DFT results

When Fe3Ni4 [I4/mmm] is calculated with r²SCAN, the magnetic moment per atom is 1.62 Bohr magnetons per atom.